Computed values

Free carriers (electrons) in ordered Mg₀.₇₅Hg₀.₂₅Se (P4̄3m, cubic) was studied in r2SCAN + spin-orbit coupling, where its highest power factor over relaxation time (300 K) equals 1.7 ×10¹⁰ W/(m K² s), its highest power factor over relaxation time (600 K) equals 5.7 ×10¹⁰ W/(m K² s) and its highest power factor over relaxation time (900 K) equals 12 ×10¹⁰ W/(m K² s).
Al5PAs2Sb2 (R3m) was studied in r²SCAN, where its density equals 3.730 g/cm³, its mean distance to the nearest neighbour equals 2.476 Å, its lattice constant a equals 4.125 Å, its lattice constant c equals 50.69 Å and its mean distance from the Al site to its 4 nearest neighbours equals 2.531 Å.
Ca₃Ir₃Zn (Cmcm, orthorhombic) was studied in r²SCAN, where its unscreened plasma energy of free electrons equals 2.97 eV, its least unscreened plasma energy over polarisations equals 2.88 eV, its lowest plasmon equals 11.79 eV, its sunlight absorbed by an opaque piece equals 50 %, its daylight through a 10 nm film equals 27 % and its width of hyperbolic range equals 0.00 eV.
GaAl₂P₃ (Imm2, orthorhombic) was studied in r²SCAN, where its lowest optical phonon at the zone centre (negative if imaginary) equals 130.7 cm⁻¹, its mean lattice thermal conductivity at 300 K equals 45.93 W/(m K) and its mean lattice thermal conductivity at 300 K with a single isotope of each element equals 47.16 W/(m K).